Task: estimate the PBEsol+DMFT at 600 K with a fixed double counting result for CoPd7Ga4 in P21/m (double counting: fixed, bands: pbesol, kelvin: 600).
Answer: magnetic ions' share of the states at the poorer edge of the gap by DMFT, taken as 0 if there is no gap or a wide band sets it 0.00 %

Task: estimate the r2SCAN+DMFT at 600 K with a fixed double counting result for Fe₄MnSiB₂ in I4/mcm, No. 140 (double counting: fixed, bands: r2scan, kelvin: 600).
Answer: magnetic ions' share of the states at the poorer edge of the gap by DMFT, taken as 0 if there is no gap or a wide band sets it 0.00 %

Q: What does r2SCAN+DMFT at 600 K with a fixed double counting give for magnesium titanium nitride (MgTi₃N) in Pm-3m, No. 221?
A: The magnetic ions' share of the states at the poorer edge of the gap by DMFT, taken as 0 if there is no gap or a wide band sets it is 0.00 %.

Task: estimate the PBEsol+DMFT at 600 K with a fixed double counting result for the Cr-Ru compound CrRu₄ in R-3m, No. 166 (double counting: fixed, bands: pbesol, kelvin: 600).
Answer: magnetic ions' share of the states at the poorer edge of the gap by DMFT, taken as 0 if there is no gap or a wide band sets it 0.00 %

Task: estimate the r2SCAN+DMFT at 600 K with a fixed double counting result for Cr₄Mg₂ScLiSi₄ in P4mm, No. 99 (double counting: fixed, bands: r2scan, kelvin: 600).
Answer: magnetic ions' share of the states at the poorer edge of the gap by DMFT, taken as 0 if there is no gap or a wide band sets it 0.00 %

Task: estimate the PBEsol+DMFT at 600 K with a fixed double counting result for the Fe-Ru compound FeRu₃ in P-6m2, No. 187.
Answer: magnetic ions' share of the states at the poorer edge of the gap by DMFT, taken as 0 if there is no gap or a wide band sets it 0.00 %

Q: What does PBEsol+DMFT at 600 K with a fixed double counting give for the Re-Mn-Ir compound ReMnIr₆ in P4/mmm, No. 123 (double counting: fixed, bands: pbesol, kelvin: 600)?
A: The magnetic ions' share of the states at the poorer edge of the gap by DMFT, taken as 0 if there is no gap or a wide band sets it is 0.00 %.

Task: estimate the r2SCAN+DMFT at 600 K with a fixed double counting result for Fe₆GeB₂ in C2/m, No. 12 (double counting: fixed, bands: r2scan, kelvin: 600).
Answer: magnetic ions' share of the states at the poorer edge of the gap by DMFT, taken as 0 if there is no gap or a wide band sets it 0.00 %

Task: estimate the PBEsol+DMFT at 600 K with a fixed double counting result for TiFeAs in Pnma (double counting: fixed, bands: pbesol, kelvin: 600).
Answer: magnetic ions' share of the states at the poorer edge of the gap by DMFT, taken as 0 if there is no gap or a wide band sets it 0.00 %

Task: estimate the PBEsol+DMFT at 600 K with a fixed double counting result for the Mn-V-Ga compound Mn₂VGa in P4/mmm, No. 123.
Answer: magnetic ions' share of the states at the poorer edge of the gap by DMFT, taken as 0 if there is no gap or a wide band sets it 0.00 % and mean lasting moment of the Mn atoms by DMFT 1.69 μB

Q: What does PBEsol+DMFT at 600 K give for cobalt vanadium oxide (Co₂VO₆) in P-31m, No. 162 (double counting: following, bands: pbesol, kelvin: 600)?
A: The magnetic ions' share of the states at the poorer edge of the gap by DMFT, taken as 0 if there is no gap or a wide band sets it is 0.00 %.

Q: What does r2SCAN+DMFT at 600 K with a fixed double counting give for tantalum iron germanide (TaFeGe) in Pnma, No. 62 (double counting: fixed, bands: r2scan, kelvin: 600)?
A: The magnetic ions' share of the states at the poorer edge of the gap by DMFT, taken as 0 if there is no gap or a wide band sets it is 0.00 %.

Q: What does PBEsol+DMFT at 600 K with a fixed double counting give for the V-Mn compound V₃Mn in R-3m, No. 166 (double counting: fixed, bands: pbesol, kelvin: 600)?
A: The magnetic ions' share of the states at the poorer edge of the gap by DMFT, taken as 0 if there is no gap or a wide band sets it is 0.00 % and the mean lasting moment of the Mn atoms by DMFT is 0.22 μB.

Task: estimate the PBEsol+DMFT at 600 K with U = 6.2 eV and a fixed double counting result for nickel iron selenide (NiFe₂Se₃) in Pmmn, No. 59 (u: 6.2, double counting: fixed, kelvin: 600).
Answer: magnetic ions' share of the states at the poorer edge of the gap by DMFT, taken as 0 if there is no gap or a wide band sets it 0.00 %

Task: estimate the r2SCAN+DMFT at 600 K with a fixed double counting result for the Sc-Mn-Al compound Sc₂Mn₃Al₉ in Cmcm, No. 63 (double counting: fixed, kelvin: 600).
Answer: magnetic ions' share of the states at the poorer edge of the gap by DMFT, taken as 0 if there is no gap or a wide band sets it 0.00 %

Q: What does PBEsol+DMFT at 600 K with a fixed double counting give for the V-Mn-In-Ga compound V₉Mn₁₂InGa₂ in I4/mmm, No. 139 (double counting: fixed, bands: pbesol, kelvin: 600)?
A: The magnetic ions' share of the states at the poorer edge of the gap by DMFT, taken as 0 if there is no gap or a wide band sets it is 0.00 %.

Q: What does PBEsol+DMFT at 600 K with a fixed double counting give for Pd₄TiMg₃SbTe₃ in P-43m, No. 215 (double counting: fixed, bands: pbesol, kelvin: 600)?
A: The magnetic ions' share of the states at the poorer edge of the gap by DMFT, taken as 0 if there is no gap or a wide band sets it is 0.00 %.

Task: estimate the PBEsol+DMFT at 600 K with a fixed double counting result for C36 NbZn2 in P63/mmc.
Answer: magnetic ions' share of the states at the poorer edge of the gap by DMFT, taken as 0 if there is no gap or a wide band sets it 0.00 %

Task: estimate the r2SCAN+DMFT at 600 K with a fixed double counting result for strontium vanadium nitride (SrV₄N₄) in I4/m, No. 87 (double counting: fixed, bands: r2scan, kelvin: 600).
Answer: magnetic ions' share of the states at the poorer edge of the gap by DMFT, taken as 0 if there is no gap or a wide band sets it 0.00 %

Q: What does r2SCAN+DMFT at 600 K with a fixed double counting give for lanthanum cobalt antimonide (LaCoSb₂) in P4/nmm, No. 129?
A: The magnetic ions' share of the states at the poorer edge of the gap by DMFT, taken as 0 if there is no gap or a wide band sets it is 0.00 %.

Task: estimate the r2SCAN+DMFT at 600 K with a fixed double counting result for tantalum manganese carbide (Ta₂MnC) in P6₃/mmc, No. 194 (double counting: fixed, bands: r2scan, kelvin: 600).
Answer: magnetic ions' share of the states at the poorer edge of the gap by DMFT, taken as 0 if there is no gap or a wide band sets it 0.00 %

Task: estimate the PBEsol+DMFT at 600 K with a fixed double counting result for the Ti-V-Mn compound TiVMn₂ in Fm-3m, No. 225 (double counting: fixed, bands: pbesol, kelvin: 600).
Answer: magnetic ions' share of the states at the poorer edge of the gap by DMFT, taken as 0 if there is no gap or a wide band sets it 0.00 % and mean lasting moment of the Mn atoms by DMFT 0.28 μB

Task: estimate the PBEsol+DMFT at 600 K with a fixed double counting result for calcium nickel boride (CaNi₄B) in P6/mmm, No. 191.
Answer: magnetic ions' share of the states at the poorer edge of the gap by DMFT, taken as 0 if there is no gap or a wide band sets it 0.00 %

Q: What does PBEsol+DMFT at 600 K with a fixed double counting give for L12 PtFe₃ in Pm-3m, No. 221?
A: The magnetic ions' share of the states at the poorer edge of the gap by DMFT, taken as 0 if there is no gap or a wide band sets it is 0.00 % and the mean lasting moment of the Fe atoms by DMFT is 2.24 μB.